{"formula": "Pb(XeF2)3(PF6)2", "sg": "C2/m, #12", "xc": "r2SCAN+rVV10", "V_zz(Pb) [×10²¹ V/m²]": 5.55, "EFG asymmetry parameter η at the Pb site": 0.17}
{"formula": "HfZrCoAs", "sg": "P2_1/m, #11", "xc": "r2SCAN", "V_zz(Hf) [×10²¹ V/m²]": -9.67, "EFG asymmetry parameter η at the Hf site": 0.41, "magnitude of the Hf quadrupole coupling constant [MHz]": 788, "max. NQR freq. (Hf) [MHz]": 166, "V_zz(Zr) [×10²¹ V/m²]": 2.62, "EFG asymmetry parameter η at the Zr site": 0.65}
{"formula": "Nb2AuAl", "sg": "I4/mmm, #139", "xc": "r2SCAN", "V_zz(Nb) [×10²¹ V/m²]": 1.08, "EFG asymmetry parameter η at the Nb site": 0.00, "magnitude of the Nb quadrupole coupling constant [MHz]": 8.36, "max. NQR freq. (Nb) [MHz]": 1.39, "V_zz(Al) [×10²¹ V/m²]": -2.64, "EFG asymmetry parameter η at the Al site": 0.00}
{"formula": "Sc2MgInN", "sg": "P4/mmm", "xc": "r2SCAN", "V_zz(N) [×10²¹ V/m²]": 1.93, "EFG asymmetry parameter η at the N site": 0.00, "magnitude of the N quadrupole coupling constant [MHz]": 0.956, "max. NQR freq. (N) [MHz]": 0.717}
{"formula": "ZrRh5In2", "sg": "I4/mmm, #139", "xc": "r2SCAN", "V_zz(Zr) [×10²¹ V/m²]": -0.73, "EFG asymmetry parameter η at the Zr site": 0.00, "magnitude of the Zr quadrupole coupling constant [MHz]": 3.09, "max. NQR freq. (Zr) [MHz]": 0.927, "V_zz(In) [×10²¹ V/m²]": -5.16, "EFG asymmetry parameter η at the In site": 0.00}
{"formula": "BaCaAg", "sg": "P2_1/c, #14", "xc": "r2SCAN", "V_zz(Ba) [×10²¹ V/m²]": 4.42, "EFG asymmetry parameter η at the Ba site": 0.82, "magnitude of the Ba quadrupole coupling constant [MHz]": 25.2, "max. NQR freq. (Ba) [MHz]": 13.9, "V_zz(Ca) [×10²¹ V/m²]": 1.59, "EFG asymmetry parameter η at the Ca site": 0.29}
{"formula": "LiTl2VBr6", "sg": "P-1, #2", "xc": "r2SCAN+U+rVV10", "V_zz(Li) [×10²¹ V/m²]": -0.047, "EFG asymmetry parameter η at the Li site": 0.38, "magnitude of the Li quadrupole coupling constant [MHz]": 0.046, "max. NQR freq. (Li) [MHz]": 0.023, "V_zz(Tl) [×10²¹ V/m²]": 3.95, "EFG asymmetry parameter η at the Tl site": 0.81}
{"formula": "Sc4PbC2Bi", "sg": "P-6m2, #187", "xc": "r2SCAN", "V_zz(Pb) [×10²¹ V/m²]": -88.2, "EFG asymmetry parameter η at the Pb site": 0.00, "V_zz(C) [×10²¹ V/m²]": 0.52, "EFG asymmetry parameter η at the C site": 0.00, "V_zz(Bi) [×10²¹ V/m²]": -79.6, "EFG asymmetry parameter η at the Bi site": 0.00}